Calculated properties

## amorphous TiO2, holes trapped by the film itself, mean over sites
DFT-HSE06 results
remark: this method failed its lab check; a learned potential made the glass
effective U for charge state +1: -1.05 eV

## non-crystalline Si0.4N0.4O0.2, Pd substituting for Si (Pd_Si), mean over sites
DFT-HSE06 results
remark: this method failed its lab check in oxides; a learned potential made the glass; only 1 of 6 sites gave a value
effective U for charge state -1: 1.32 eV